DFT results

We ran r2SCAN+rVV10 on CaSiN2 in Pbca, orthorhombic and found that its unit cell volume (64 atoms) is 761.6 Å³.
When SrIr2 in P6_3/mmc, hexagonal is calculated with DFT (r2SCAN), the unit cell volume (Z = 4) is 227.4 Å³.
When rhombohedral LiNbO3 in R3c, rhombohedral is calculated with SevenNet-l3i5 (machine-learned potential), the unit cell volume (hexagonal axes, 30 atoms) is 333.5 Å³.
We ran PET-MAD-S 1.6 (machine-learned potential) on Cr3Si-type Ta3Pt and found that its unit cell volume (Z = 2) is 136.8 Å³.
We ran SevenNet-l3i5 (machine-learned potential) on Ba2TiHfO6 in Fm-3m, cubic and found that its unit cell volume is 558.2 Å³ and its number of formula units Z is 4.
We ran EAM (force field) on TiMo3 in Cmmm, orthorhombic and found that its unit cell volume (8 atoms) is 128.3 Å³.
When layered LiCrO2 in R-3m, rhombohedral is calculated with MACE-MPA-0 (machine-learned potential) (remark: not the ground state), the unit cell volume (hexagonal axes) is 111.1 Å³, the number of atoms in the cell is 12 and the volume per atom is 9.255 Å³.
When AlGaMgO4 in R3m, rhombohedral is calculated with PET-OMAD-S (machine-learned potential), the unit cell volume (hexagonal axes, Z = 3) is 217.5 Å³ and the volume per atom is 10.36 Å³.
When ZnY2GeN4 in I-42m is calculated with hybrid DFT (HSE06), the unit cell volume (16 atoms) is 235.4 Å³ and the volume per atom is 14.71 Å³.
When K2Ag2SeTe in P4mm is calculated with PET-MAD-S 1.6 (machine-learned potential), the unit cell volume is 169.5 Å³ and the number of atoms in the cell is 6.
We ran hybrid DFT (HSE06) on SiGe2 in Pnnm and found that its unit cell volume (6 atoms) is 108.4 Å³.
We ran PET-OMat-S (machine-learned potential) on gamma-LiFeO2 in I41/amd (remark: not the ground state) and found that its unit cell volume is 148.3 Å³ and its number of atoms in the cell is 16.
We ran HSE12s on AgPdP in F-43m, cubic and found that its unit cell volume is 200.5 Å³ and its number of atoms in the cell is 12.
We ran r2SCAN+rVV10 on K2SbOF5 in C2/m, monoclinic and found that its unit cell volume is 545.4 Å³ and its number of atoms in the cell is 36.
When BaLa3 in R-3m, rhombohedral is calculated with DFT (PBEsol), the unit cell volume (hexagonal axes) is 448.0 Å³, the number of formula units Z is 3 and the volume per atom is 37.33 Å³.
When HfSnS4 in Cmmm, orthorhombic is calculated with CHGNet 0.3.0 (machine-learned potential), the unit cell volume (Z = 2) is 279.8 Å³ and the volume per atom is 23.32 Å³.